Simulation summary

Bi8Se9 in R-3m by r2SCAN+rVV10 => percent change of axes for 1 percent of volume (a) 0.14, percent change of axes for 1 percent of volume (c) 0.72
two-layer pseudowollastonite (calcium metasilicate) by r²SCAN => percent change of axes for 1 percent of volume (a) 0.41, percent change of axes for 1 percent of volume (b) 0.44, percent change of axes for 1 percent of volume (c) 0.18
BaPd2Sb2 in I4/mmm by r2SCAN+rVV10 => percent change of axes for 1 percent of volume (a) 0.31, percent change of axes for 1 percent of volume (c) 0.37